Calculated properties

## Ti2Ni3Bi3 (Cc, no. 9)
r2SCAN+rVV10 results
unit cell volume (Z = 4): 635.8 Å³

## DyGa3 (Pm-3m, no. 221)
BEEF-vdW results
unit cell volume (4 atoms): 79.64 Å³

## CaLu2O4 (Fd-3m, no. 227)
HSEsol results
unit cell volume: 823.2 Å³
number of atoms in the cell: 56
volume per atom: 14.70 Å³

## Ru2IrNi (Pmm2, no. 25)
DFT (PBEsol) results
unit cell volume: 51.44 Å³
number of formula units Z: 1

## ilmenite-type lithium metaarsenate (R-3, no. 148)
HSE06+D3 results
unit-cell volume (hexagonal axes, Z = 6): 273.0 Å³

## Lu4CSeS (Imma, no. 74)
DFT (PBEsol) results
cell volume (28 atoms): 592.5 Å³

## InZrSbO6 (P321, no. 150)
r2SCAN+rVV10 results
unit cell volume: 326.7 Å³
number of formula units Z: 3

## Na2LiTlBr4 (Cmcm, no. 63)
r2SCAN+rVV10 results
unit cell volume (32 atoms): 881.3 Å³
volume per atom: 27.54 Å³

## Cs2CdS2O6 (R-3m)
MACE-MPA-0+D3(BJ) (machine-learned potential) results
cell volume V (hexagonal axes, 33 atoms): 602.6 Å³

## Fe(OH)Cl (P21/c, no. 14)
r2SCAN+U+rVV10 results
unit-cell volume (Z = 4): 220.5 Å³

## Zr2Ti3Os (R-3m, no. 166)
r2SCAN meta-GGA results
unit-cell volume (hexagonal axes, Z = 3): 329.4 Å³

## ScGe (Cmcm)
r2SCAN meta-GGA results
volume of the unit cell: 152.4 Å³
number of formula units Z: 4

## GdOF (R-3m)
CHGNet 0.3.0+D3(BJ) (machine-learned potential) results
unit cell volume (hexagonal axes): 250.6 Å³
number of formula units Z: 6

## Mg2Zn4TeSSe4 (C2/m, no. 12)
DFT (PBEsol) results
unit cell volume (Z = 2): 465.3 Å³
volume per atom: 19.39 Å³

## TiNbCu6 (Pmm2)
AM05 results
cell volume: 99.99 Å³
number of formula units Z: 1

## NaSrCoH6 (F-43m, no. 216)
vdW-DF-C09 results
cell volume V: 370.5 Å³
number of atoms in the cell: 36

## Ba8SrMg4H (I4/m, no. 87)
r2SCAN meta-GGA results
unit cell volume: 1267 Å³
number of atoms in the cell: 28

## NiSn (P6/mmm, no. 191)
DFT (PBEsol) results
volume of the conventional unit cell (Z = 3): 100.9 Å³
volume per atom: 16.82 Å³

## Pt7Te (I4/mmm, no. 139)
r2SCAN+rVV10 results
volume of the unit cell (32 atoms): 552.6 Å³
volume per atom: 17.27 Å³

## MoRuGe4 (P21/m, no. 11)
r2SCAN meta-GGA results
unit-cell volume: 186.3 Å³
number of atoms in the cell: 12

## PtCu2Al (R3m, no. 160)
PET-OMat-S (machine-learned potential) results
unit cell volume (hexagonal axes): 320.6 Å³
number of atoms in the cell: 24
volume per atom: 13.36 Å³

## Ga2Sn2O7 (P21/c, no. 14)
r2SCAN+rVV10 results
unit cell volume (Z = 2): 295.7 Å³

## Pt (platinum) (Fm-3m, no. 225)
AM05 results
unit cell volume (4 atoms): 59.64 Å³

## NaAgF2 (P4/mmm, no. 123)
PET-MAD-S 1.6 (machine-learned potential) results
unit cell volume (4 atoms): 56.20 Å³